NiP in Pbca, holes by HSE06 + SOC -> Seebeck coefficient at 600 K (doping 1e+18 per cm³) -4 μV/K, Seebeck coefficient at 600 K (doping 1e+19 per cm³) -4 μV/K, Seebeck coefficient at 600 K (doping 1e+20 per cm³) -3 μV/K, Seebeck coefficient at 600 K (doping 1e+21 per cm³) 2 μV/K
LiAsF6·3H2O in P6_3mc, mobile electrons by r2SCAN + SOC -> Seebeck coefficient at 600 K (doping 1e+18 per cm³) -582 μV/K, Seebeck coefficient at 600 K (doping 1e+19 per cm³) -384 μV/K, Seebeck coefficient at 600 K (doping 1e+20 per cm³) -196 μV/K, Seebeck coefficient at 600 K (doping 1e+21 per cm³) -53 μV/K
wollastonite (CaSiO3) in P-1, p-type carriers by HSE06 + SOC (remark: The holes are so heavy that they may hop rather than move in bands, which the calculation assumes) -> Seebeck coefficient at 600 K (doping 1e+18 per cm³) 790 μV/K, Seebeck coefficient at 600 K (doping 1e+19 per cm³) 592 μV/K, Seebeck coefficient at 600 K (doping 1e+20 per cm³) 394 μV/K, Seebeck coefficient at 600 K (doping 1e+21 per cm³) 197 μV/K
rhombohedral B4C, mobile electrons by HSE06 + SOC -> Seebeck coefficient at 600 K (doping 1e+18 per cm³) -744 μV/K, Seebeck coefficient at 600 K (doping 1e+19 per cm³) -546 μV/K, Seebeck coefficient at 600 K (doping 1e+20 per cm³) -348 μV/K, Seebeck coefficient at 600 K (doping 1e+21 per cm³) -161 μV/K
C3H9Li2NO7S in P-1, p-type carriers by HSE06 + SOC (remark: The holes are so heavy that they may hop rather than move in bands, which the calculation assumes) -> Seebeck coefficient at 600 K (doping 1e+18 per cm³) 839 μV/K, Seebeck coefficient at 600 K (doping 1e+19 per cm³) 640 μV/K, Seebeck coefficient at 600 K (doping 1e+20 per cm³) 442 μV/K, Seebeck coefficient at 600 K (doping 1e+21 per cm³) 246 μV/K
rock-salt TiC in Fm-3m, electrons by r2SCAN + SOC (remark: The undoped crystal's own electrons and holes change the coefficient by 10 μV/K or more up to 10²¹ per cm³ at 300 K, up to 10²¹ at 600 K and up to 10²¹ at 900 K, and the second set's often at heavier doping and lower temperature too. Those values hang on the overlap, and on giving electrons and holes the same relaxation time. r2SCAN can close a real gap. HSE06 gives these bands no gap) -> Seebeck coefficient at 600 K (doping 1e+18 per cm³) -10 μV/K, Seebeck coefficient at 600 K (doping 1e+19 per cm³) -10 μV/K, Seebeck coefficient at 600 K (doping 1e+20 per cm³) -10 μV/K, Seebeck coefficient at 600 K (doping 1e+21 per cm³) -11 μV/K
MgMoO4·H2O in P-1, mobile electrons by HSE06 + SOC -> Seebeck coefficient at 600 K (doping 1e+18 per cm³) -774 μV/K, Seebeck coefficient at 600 K (doping 1e+19 per cm³) -576 μV/K, Seebeck coefficient at 600 K (doping 1e+20 per cm³) -378 μV/K, Seebeck coefficient at 600 K (doping 1e+21 per cm³) -186 μV/K
CdH10C8O12 in P-1, mobile electrons by r2SCAN + SOC -> Seebeck coefficient at 600 K (doping 1e+18 per cm³) -730 μV/K, Seebeck coefficient at 600 K (doping 1e+19 per cm³) -531 μV/K, Seebeck coefficient at 600 K (doping 1e+20 per cm³) -332 μV/K, Seebeck coefficient at 600 K (doping 1e+21 per cm³) -122 μV/K
Ba2Te3 in P-1, mobile electrons by r2SCAN + SOC (remark: The undoped crystal's own electrons and holes change the coefficient by 10 μV/K or more up to 10¹⁸ per cm³ at 900 K, and the second set's often at heavier doping and lower temperature too. Those values hang on the gap, and on giving electrons and holes the same relaxation time. r2SCAN usually makes a gap too narrow. HSE06 gives these bands a gap of 1.41 eV) -> Seebeck coefficient at 600 K (doping 1e+18 per cm³) -599 μV/K, Seebeck coefficient at 600 K (doping 1e+19 per cm³) -402 μV/K, Seebeck coefficient at 600 K (doping 1e+20 per cm³) -212 μV/K, Seebeck coefficient at 600 K (doping 1e+21 per cm³) -73 μV/K
MoTe2 in P-6m2, p-type carriers by HSE06 + SOC -> Seebeck coefficient at 600 K (doping 1e+18 per cm³) 637 μV/K, Seebeck coefficient at 600 K (doping 1e+19 per cm³) 440 μV/K, Seebeck coefficient at 600 K (doping 1e+20 per cm³) 253 μV/K, Seebeck coefficient at 600 K (doping 1e+21 per cm³) 102 μV/K
BeO in P4_2/mnm, p-type carriers by r2SCAN + SOC -> Seebeck coefficient at 600 K (doping 1e+18 per cm³) 742 μV/K, Seebeck coefficient at 600 K (doping 1e+19 per cm³) 544 μV/K, Seebeck coefficient at 600 K (doping 1e+20 per cm³) 348 μV/K, Seebeck coefficient at 600 K (doping 1e+21 per cm³) 166 μV/K
GaAl3N4 in P-43m, electrons by r2SCAN + SOC -> Seebeck coefficient at 600 K (doping 1e+18 per cm³) -581 μV/K, Seebeck coefficient at 600 K (doping 1e+19 per cm³) -383 μV/K, Seebeck coefficient at 600 K (doping 1e+20 per cm³) -194 μV/K, Seebeck coefficient at 600 K (doping 1e+21 per cm³) -58 μV/K
SrTeO3·H2O in P21/c, holes by r2SCAN + SOC (remark: The holes are so heavy that they may hop rather than move in bands, which the calculation assumes) -> Seebeck coefficient at 600 K (doping 1e+18 per cm³) 763 μV/K, Seebeck coefficient at 600 K (doping 1e+19 per cm³) 565 μV/K, Seebeck coefficient at 600 K (doping 1e+20 per cm³) 366 μV/K, Seebeck coefficient at 600 K (doping 1e+21 per cm³) 169 μV/K
SrBiSbO6 in P-31c, mobile electrons by HSE06 + SOC -> Seebeck coefficient at 600 K (doping 1e+18 per cm³) -493 μV/K, Seebeck coefficient at 600 K (doping 1e+19 per cm³) -298 μV/K, Seebeck coefficient at 600 K (doping 1e+20 per cm³) -128 μV/K
CaAl2C2 in P-3m1, p-type carriers by r2SCAN + SOC (remark: The undoped crystal's own electrons and holes change the coefficient by 10 μV/K or more up to 10¹⁸ per cm³ at 900 K, and the second set's often at heavier doping and lower temperature too. Those values hang on the gap, and on giving electrons and holes the same relaxation time. r2SCAN usually makes a gap too narrow. HSE06 gives these bands a gap of 1.59 eV) -> Seebeck coefficient at 600 K (doping 1e+18 per cm³) 688 μV/K, Seebeck coefficient at 600 K (doping 1e+19 per cm³) 490 μV/K, Seebeck coefficient at 600 K (doping 1e+20 per cm³) 298 μV/K, Seebeck coefficient at 600 K (doping 1e+21 per cm³) 134 μV/K
Y4N2Se2S in C2/m, holes by r2SCAN + SOC -> Seebeck coefficient at 600 K (doping 1e+18 per cm³) 625 μV/K, Seebeck coefficient at 600 K (doping 1e+19 per cm³) 428 μV/K, Seebeck coefficient at 600 K (doping 1e+20 per cm³) 237 μV/K, Seebeck coefficient at 600 K (doping 1e+21 per cm³) 93 μV/K
SeS2 in C2, mobile electrons by HSE06 + SOC -> Seebeck coefficient at 600 K (doping 1e+18 per cm³) -644 μV/K, Seebeck coefficient at 600 K (doping 1e+19 per cm³) -447 μV/K, Seebeck coefficient at 600 K (doping 1e+20 per cm³) -266 μV/K, Seebeck coefficient at 600 K (doping 1e+21 per cm³) -142 μV/K
tetragonal K2SnCl6 in P4/mnc, mobile electrons by r2SCAN + SOC -> Seebeck coefficient at 600 K (doping 1e+18 per cm³) -522 μV/K, Seebeck coefficient at 600 K (doping 1e+19 per cm³) -325 μV/K, Seebeck coefficient at 600 K (doping 1e+20 per cm³) -147 μV/K
Sr3Se2S in P-3m1, holes by r2SCAN + SOC -> Seebeck coefficient at 600 K (doping 1e+18 per cm³) 602 μV/K, Seebeck coefficient at 600 K (doping 1e+19 per cm³) 406 μV/K, Seebeck coefficient at 600 K (doping 1e+20 per cm³) 218 μV/K, Seebeck coefficient at 600 K (doping 1e+21 per cm³) 76 μV/K
RhBi2 in P2_1/c, mobile electrons by r2SCAN + SOC (remark: The undoped crystal's own electrons and holes change the coefficient by 10 μV/K or more up to 10²⁰ per cm³ at 300 K, up to 10²⁰ at 600 K and up to 10²¹ at 900 K, and the second set's often at heavier doping and lower temperature too. Those values, of which some even have their sign reversed, hang on the overlap, and on giving electrons and holes the same relaxation time. HSE06 gives these bands no gap) -> Seebeck coefficient at 600 K (doping 1e+18 per cm³) 0 μV/K, Seebeck coefficient at 600 K (doping 1e+19 per cm³) -2 μV/K, Seebeck coefficient at 600 K (doping 1e+20 per cm³) -24 μV/K, Seebeck coefficient at 600 K (doping 1e+21 per cm³) -79 μV/K
β-AgGaO2, mobile electrons by r2SCAN + SOC (remark: The undoped crystal's own electrons and holes change the coefficient by 10 μV/K or more up to 10¹⁸ per cm³ at 600 K and up to 10¹⁹ at 900 K, and the second set's often at heavier doping and lower temperature too. Those values hang on the gap, and on giving electrons and holes the same relaxation time. r2SCAN usually makes a gap too narrow. HSE06 gives these bands a gap of 1.78 eV) -> Seebeck coefficient at 600 K (doping 1e+18 per cm³) -394 μV/K, Seebeck coefficient at 600 K (doping 1e+19 per cm³) -217 μV/K, Seebeck coefficient at 600 K (doping 1e+20 per cm³) -75 μV/K
CaMgIn4S8 in R3m, mobile electrons by HSE06 + SOC -> Seebeck coefficient at 600 K (doping 1e+18 per cm³) -342 μV/K, Seebeck coefficient at 600 K (doping 1e+19 per cm³) -161 μV/K, Seebeck coefficient at 600 K (doping 1e+20 per cm³) -49 μV/K
LaAs2P3 in P2_1/m, p-type carriers by HSE06 + SOC -> Seebeck coefficient at 600 K (doping 1e+18 per cm³) 6 μV/K, Seebeck coefficient at 600 K (doping 1e+19 per cm³) 61 μV/K, Seebeck coefficient at 600 K (doping 1e+20 per cm³) 175 μV/K, Seebeck coefficient at 600 K (doping 1e+21 per cm³) 48 μV/K
LaYO3 in Ibca, p-type carriers by HSE06 + SOC (remark: The holes are so heavy that they may hop rather than move in bands, which the calculation assumes) -> Seebeck coefficient at 600 K (doping 1e+18 per cm³) 801 μV/K, Seebeck coefficient at 600 K (doping 1e+19 per cm³) 602 μV/K, Seebeck coefficient at 600 K (doping 1e+20 per cm³) 404 μV/K, Seebeck coefficient at 600 K (doping 1e+21 per cm³) 209 μV/K
Sr5Te4Se in I4/mmm, mobile electrons by r2SCAN + SOC -> Seebeck coefficient at 600 K (doping 1e+18 per cm³) -571 μV/K, Seebeck coefficient at 600 K (doping 1e+19 per cm³) -374 μV/K, Seebeck coefficient at 600 K (doping 1e+20 per cm³) -186 μV/K, Seebeck coefficient at 600 K (doping 1e+21 per cm³) -55 μV/K
ThRu4P12 in Im-3, mobile electrons by r2SCAN + SOC (remark: The undoped crystal's own electrons and holes change the coefficient by 10 μV/K or more up to 10¹⁹ per cm³ at 300 K, up to 10²⁰ at 600 K and up to 10²⁰ at 900 K, and the second set's often at heavier doping and lower temperature too. Those values, of which some even have their sign reversed, hang on the gap, and on giving electrons and holes the same relaxation time. r2SCAN usually makes a gap too narrow. HSE06 gives these bands a gap of 0.37 eV) -> Seebeck coefficient at 600 K (doping 1e+18 per cm³) 70 μV/K, Seebeck coefficient at 600 K (doping 1e+19 per cm³) -3 μV/K, Seebeck coefficient at 600 K (doping 1e+20 per cm³) -321 μV/K, Seebeck coefficient at 600 K (doping 1e+21 per cm³) -184 μV/K
CaGeF6 in R-3, electrons by r2SCAN + SOC -> Seebeck coefficient at 600 K (doping 1e+18 per cm³) -534 μV/K, Seebeck coefficient at 600 K (doping 1e+19 per cm³) -338 μV/K, Seebeck coefficient at 600 K (doping 1e+20 per cm³) -156 μV/K, Seebeck coefficient at 600 K (doping 1e+21 per cm³) -42 μV/K
anorpiment (As2S3), mobile electrons by HSE06 + SOC -> Seebeck coefficient at 600 K (doping 1e+18 per cm³) -655 μV/K, Seebeck coefficient at 600 K (doping 1e+19 per cm³) -456 μV/K, Seebeck coefficient at 600 K (doping 1e+20 per cm³) -262 μV/K, Seebeck coefficient at 600 K (doping 1e+21 per cm³) -85 μV/K
Sb3SeS3 in P-1, p-type carriers by HSE06 + SOC -> Seebeck coefficient at 600 K (doping 1e+18 per cm³) -2 μV/K, Seebeck coefficient at 600 K (doping 1e+19 per cm³) -2 μV/K, Seebeck coefficient at 600 K (doping 1e+20 per cm³) -3 μV/K, Seebeck coefficient at 600 K (doping 1e+21 per cm³) -8 μV/K
BaUSi2O8 in Cmcm, mobile electrons by r2SCAN + SOC (remark: The electrons are so heavy that they may hop rather than move in bands, which the calculation assumes) -> Seebeck coefficient at 600 K (doping 1e+18 per cm³) -832 μV/K, Seebeck coefficient at 600 K (doping 1e+19 per cm³) -634 μV/K, Seebeck coefficient at 600 K (doping 1e+20 per cm³) -436 μV/K, Seebeck coefficient at 600 K (doping 1e+21 per cm³) -236 μV/K
GeAs2Te4 in R-3m, p-type carriers by r2SCAN + SOC (remark: The undoped crystal's own electrons and holes change the coefficient by 10 μV/K or more up to 10¹⁸ per cm³ at 300 K, up to 10¹⁹ at 600 K and up to 10²⁰ at 900 K, and the second set's often at heavier doping and lower temperature too. Those values, of which some even have their sign reversed, hang on the gap, and on giving electrons and holes the same relaxation time. r2SCAN usually makes a gap too narrow. HSE06 gives these bands a gap of 0.31 eV) -> Seebeck coefficient at 600 K (doping 1e+20 per cm³) 190 μV/K, Seebeck coefficient at 600 K (doping 1e+21 per cm³) 72 μV/K
Li3Zn2SbO6 in C2/m, p-type carriers by HSE06 + SOC -> Seebeck coefficient at 600 K (doping 1e+18 per cm³) 832 μV/K, Seebeck coefficient at 600 K (doping 1e+19 per cm³) 633 μV/K, Seebeck coefficient at 600 K (doping 1e+20 per cm³) 436 μV/K, Seebeck coefficient at 600 K (doping 1e+21 per cm³) 247 μV/K